Simulation summary

ordered PtSn0.75Ge0.25Se [P1] / DFT-PBEsol / volume of the conventional unit cell 239.8 Å³ / number of atoms in the cell 12